DFT results

TiVAs (P4/nmm, #129)
functional: MACE-MPA-0 (machine-learned potential)
unit cell volume (Z = 2): 86.94 Å³

CdInPS (R3m, #160)
functional: HSE
volume of the conventional unit cell (hexagonal axes, Z = 3): 307.5 Å³

Y2B2O4SeS (Cm, #8)
functional: SevenNet-l3i5 (machine-learned potential)
conventional cell volume: 389.5 Å³
number of formula units Z: 2
volume per atom: 19.47 Å³

Na6SnS4 (P63mc, #186)
functional: GGA-PBEsol
volume of the unit cell: 538.7 Å³
number of formula units Z: 2